First-principles data

Crystal, Space group, Theory, Unit cell volume [Å³], Number of formula units Z
Sr2Zn3, Immm, DFT (r2SCAN), 263.7, 2